Compound	Symmetry	System	Theory	Surface energy averaged over both terminations [J m-2]	Tensile surface stress averaged over both faces and all in-plane directions [N/m]
Pt3RuSc4 (001)	P4/mmm	terminated by Sc over Ru and, on the other side, terminated by Pt over Sc, Pt, Sc and Pt	DFT-r2SCAN	1.80	1.7